NbHg$_2$Br$_5$ (I4mm, no. 107) was studied in r2SCAN+rVV10, where its resistivity times mean free path along worst axis equals 101 ×10⁻¹⁶ Ω m². Within DFT-r2SCAN, GaCuRh$_2$Sc$_4$ (R$\bar{3}$m, no. 166) is found to have a resistivity times mean free path along worst axis of 14.1 ×10⁻¹⁶ Ω m². Within DFT-r2SCAN, Al$_4$Pd$_3$RhLa$_2$ (P$\bar{4}$m2, no. 115) is found to have a resistivity times mean free path along worst axis of 34.0 ×10⁻¹⁶ Ω m². Within r2SCAN+rVV10, Ag$_5$Si$_2$Te$_7$ (C2, no. 5) is found to have a resistivity times mean free path along worst axis of 101 ×10⁻¹⁶ Ω m². La$_5$Sb$_2$As$_2$ (Cmce, no. 64) was studied in r2SCAN+rVV10, where its resistivity times mean free path along worst axis equals 37.1 ×10⁻¹⁶ Ω m². GaIn$_2$Au$_2$ (P2$_1$/m, no. 11) was studied in DFT-r2SCAN, where its resistivity times mean free path along worst axis equals 19.6 ×10⁻¹⁶ Ω m². Within DFT-r2SCAN, Zn$_3$Pt$_{12}$Pd (P4/mmm, no. 123) is found to have a resistivity times mean free path along worst axis of 10.8 ×10⁻¹⁶ Ω m². Mg$_3$EuGe$_3$ (Cmcm, no. 63) was studied in DFT-r2SCAN, where its resistivity times mean free path along worst axis equals 357 ×10⁻¹⁶ Ω m². Within DFT-r2SCAN, In$_2$Nb$_3$TiC$_2$ (P3m1, no. 156) is found to have a resistivity times mean free path along worst axis of 62.0 ×10⁻¹⁶ Ω m². Zn$_6$AgPt (P$\bar{6}$m2, no. 187) was studied in DFT-r2SCAN, where its resistivity times mean free path along worst axis equals 10.3 ×10⁻¹⁶ Ω m². Within DFT-r2SCAN, Au$_3$NiBa$_6$ (P2$_1$/c, no. 14) is found to have a resistivity times mean free path along worst axis of 56.4 ×10⁻¹⁶ Ω m². Within DFT-r2SCAN, MnTh2N3 (Immm) is found to have a resistivity times mean free path along worst axis of 129 ×10⁻¹⁶ Ω m². Within DFT-r2SCAN, AgCu$_3$Y$_2$Ge$_4$ (P$\bar{4}$m2, no. 115) is found to have a resistivity times mean free path along worst axis of 18.6 ×10⁻¹⁶ Ω m². Y2Nb3Si4 (P41212) was studied in DFT-r2SCAN, where its resistivity times mean free path along worst axis equals 62.0 ×10⁻¹⁶ Ω m². Within DFT-r2SCAN, Au$_3$Ba$_4$Ge (Pmm2, no. 25) is found to have a resistivity times mean free path along worst axis of 85.6 ×10⁻¹⁶ Ω m². Within r2SCAN+rVV10, Bi$_3$Mg$_2$La (Pmc2$_1$, no. 26) is found to have a resistivity times mean free path along worst axis of 245 ×10⁻¹⁶ Ω m².